Simulation summary

Compound & Symmetry & Method & Energy of the lowest d-d exciton by the Bethe-Salpeter equation [eV] \\
\hline
Mg4VO5 & C2/m & the spin-polarised Bethe-Salpeter equation (on G0W0's levels from HSE06) & 1.43 \\